Computed values

- K4SiO4 in P21/c: r2SCAN conventional cell volume (Z = 4) 628.9 Å³, volume per atom 17.47 Å³
- Ta4BC in P4/mbm: PBEsol unit cell volume (24 atoms) 312.8 Å³, volume per atom 13.03 Å³
- CuAl2Se3Cl in Cm: PBEsol unit-cell volume (14 atoms) 329.2 Å³
- CaCu2Ga3 in P6/mmm: r2SCAN unit cell volume (6 atoms) 99.29 Å³
- InSiPS2 in P222: r2SCAN volume of the conventional unit cell (Z = 16) 2062 Å³
- AgTeSe2 in I4/mmm: r2SCAN+D4 unit cell volume 185.0 Å³, number of formula units Z 2
- Ba2AgAuO4 in C2/m: r2SCAN-L unit cell volume 288.5 Å³, number of formula units Z 2
- FeBrCl2 in C2/c: r2SCAN+U+rVV10 unit cell volume (16 atoms) 425.4 Å³
- YInTe2 in P3m1: r2SCAN+rVV10 unit cell volume (Z = 1) 148.9 Å³, volume per atom 37.22 Å³
- ceria (CeO2) in Fm-3m: MS-PBEl cell volume V (Z = 4) 161.5 Å³
- Si2GeSn in Cm: PBEsol unit cell volume 569.6 Å³, number of formula units Z 6, volume per atom 23.73 Å³
- Ba2Rh2Si3Ge3 in C2: PET-OMAD-S (machine-learned potential) unit cell volume 395.5 Å³, number of formula units Z 2
- Y2CoAl8 in P4/mmm: PBEsol unit cell volume 195.7 Å³, number of formula units Z 1
- HfZrIr2Co2Pb2 in P-4m2: PBEsol unit cell volume 133.2 Å³, number of atoms in the cell 8, volume per atom 16.65 Å³
- HfTi2Ru3Al6 in Imm2: PET-OMat-S (machine-learned potential) volume of the unit cell 361.0 Å³, number of formula units Z 2
- CsRb4I5 in Immm: PET-OMAD-S (machine-learned potential) unit cell volume (20 atoms) 999.0 Å³, volume per atom 49.95 Å³
- antiperovskite Sr3PbO in Pm-3m: vdW-DF2 volume of the unit cell (Z = 1) 147.4 Å³
- SnWS2Se2 in P-6m2: SCAN+rVV10 unit cell volume (6 atoms) 129.8 Å³, volume per atom 21.63 Å³
- CuGePO in R3m: r2SCAN unit cell volume (hexagonal axes) 188.8 Å³, number of formula units Z 3
- Cs2KMgCl5 in Pmm2: r2SCAN+rVV10 cell volume 284.7 Å³, number of atoms in the cell 9
- YLuSi2O7 in C2: PBEsol volume of the conventional unit cell 277.6 Å³, number of atoms in the cell 22, volume per atom 12.62 Å³
- SnO in Pca2_1: rVV10 volume of the unit cell 161.4 Å³, number of atoms in the cell 8, volume per atom 20.17 Å³
- Ti2GaC MAX phase: r2SCAN unit cell volume (8 atoms) 108.9 Å³
- CaFeZn in Pmc2_1: PBE unit cell volume (12 atoms) 250.1 Å³
- Cd2SnCuO4 in P4mm: PBE+D3 volume of the unit cell (Z = 1) 118.2 Å³
- Tl2GeO3 in Cmc2_1: r2SCAN cell volume 450.5 Å³, number of atoms in the cell 24
- elpasolite Cs2LiYCl6 in Fm-3m: r2SCAN unit-cell volume (40 atoms) 1155 Å³
- ZrCoRuSn in F-43m: r2SCAN unit cell volume 259.5 Å³, number of atoms in the cell 16
- Ta4WRu in P4/mmm: r2SCAN cell volume V 100.9 Å³, number of atoms in the cell 6
- SnGeSi in C2/m: LDA volume of the conventional unit cell 290.9 Å³, number of atoms in the cell 12
- Ba2ZnS3 in Cmc21: r2SCAN volume of the conventional unit cell 650.2 Å³, number of formula units Z 4, volume per atom 27.09 Å³
- half-Heusler HfNiSi: LAK volume of the conventional unit cell 195.3 Å³, number of atoms in the cell 12, volume per atom 16.28 Å³